Simulation summary

At the r2SCAN level, ScAuIn (P63/mmc) shows a DOS at EF of 0.45 per eV per atom. At the r²SCAN+U level, Li6NiF8 (Fm-3m, cubic) shows a TCW of -3.9 K. At the r2SCAN level, SnGeMoO6 (P42nm, tetragonal) shows an EFG tensor eigenvalue Vzz for Mo of -15.4 ×10²¹ V/m², an EFG asymmetry parameter η at the Mo site of 0.61, a size of the Mo NMR quadrupolar coupling CQ of 8.20 MHz and a position of the highest-frequency peak in the molybdenum NQR spectrum of 2.31 MHz. According to HSE06, substitutional N on the O site complexed with an O-site vacancy in bixbyite indium(III) oxide (Ia-3, cubic) has a metastable (+3/+2) charge transition level above the VBM of 0.96 eV, a metastable (+3/+2) charge transition level below the CBM of 1.65 eV, a metastable (+2/+1) charge transition level above the VBM of 0.93 eV and a metastable (+2/+1) charge transition level below the CBM of 1.67 eV. According to r2SCAN, Sc3SnS6 (R-3, rhombohedral) has a Sc-projected ⟨ωph⟩ of 203 cm^-1, a Sn-projected ⟨ωph⟩ of 121 cm^-1 and a S-projected ⟨ωph⟩ of 229 cm^-1. According to PBEsol, Cs2SrSn2Se2S2 (C2/m) has a mean atomic volume of 32.4 A^3/atom. At the r²SCAN+rVV10 level, HfN(100)/CaWO4(001) shows a d_min (film–substrate) of 1.98 Å and an interface dipole (ID) of -1.34 eV. At the r²SCAN and r²SCAN+rVV10 level, AgGaGeSe4 (I-4, tetragonal) shows a max. EO coefficient rij of 5.98 pm/V, a maximum electro-optic figure of merit n³r of 128 pm/V and a maximum electro-optic figure of merit n³r/ε (ε along the field) of 12.6 pm/V. According to r2SCAN, BiRu2O6 (P-31m, trigonal) has a modulus of rigidity of 63 GPa and a Young's modulus (Y) of 166 GPa. At the r2SCAN level, SrGaZr2N4 (Cmcm, orthorhombic) shows a plasma frequency of 2.81 eV, a Fermi velocity vF (rms) of 4.47 ×10⁵ m/s, an electrical resistivity times electron MFP of 32.8 ×10⁻¹⁶ Ω m², a minimum plasma frequency of 1.17 eV, a plasma frequency along the direction where it is highest of 4.50 eV and a ρλ product along the best axis of 14.7 ×10⁻¹⁶ Ω m². At the r²SCAN+rVV10 level, ZnTiSb2O6 (P2/c, monoclinic) shows a formation energy from the elements of -2.05 eV/atom. At the PET-OMat-S (machine-learned potential) level, CdGeN2 (cadmium germanium nitride) (I-42d, tetragonal) ((001) plane strained biaxially by -0.8%) shows an energy relative to the unstrained structure of 0.895 meV atom⁻¹ and an average in-plane stress (tensile positive) of -1.332 GPa.